{"formula": "Ba₂IBrF₂", "sg": "P4mm", "xc": "r²SCAN+rVV10", "E_form [eV/atom]": -3.35}
{"formula": "In₆Ga₂Sb₅PAs₂", "sg": "Cm", "xc": "OFR2", "remark": "doubtful: it includes the strain energy of another functional's geometry", "E_form [eV/atom]": -0.19}
{"formula": "SmLuSi", "sg": "I4/mmm", "xc": "SevenNet-l3i5 (machine-learned potential)", "E_form [eV/atom]": -0.56}
{"formula": "Co₃CuCa₂Sr₂O₁₂", "sg": "Pm", "xc": "r²SCAN+U", "E_form [eV/atom]": -1.80}
{"formula": "SnSc₄N₃", "sg": "P6₃/mmc", "xc": "r²SCAN", "E_form [eV/atom]": -1.80}
{"formula": "Ga₄NiCoSc₂", "sg": "Amm2", "xc": "r²SCAN", "E_form [eV/atom]": -0.59}
{"formula": "GaNiTi", "sg": "P6̄m2", "xc": "r²SCAN", "E_form [eV/atom]": -0.51}
{"formula": "NiLuP", "sg": "P6₃/mmc", "xc": "r²SCAN", "E_form [eV/atom]": -1.29}
{"formula": "La3Cu4P4O2", "sg": "I4/mmm", "xc": "N12", "remark": "doubtful: it includes the strain energy of another functional's geometry", "E_form [eV/atom]": -1.47}
{"formula": "Ru₃FeLa₄As₄O₄", "sg": "P4̄2m", "xc": "r²SCAN", "E_form [eV/atom]": -2.04}
{"formula": "Pb2CeCrO6", "sg": "P21/c", "xc": "r²SCAN+U", "E_form [eV/atom]": -2.15}
{"formula": "Ni₈Sc₃Ca", "sg": "R3m", "xc": "r²SCAN", "E_form [eV/atom]": -0.38}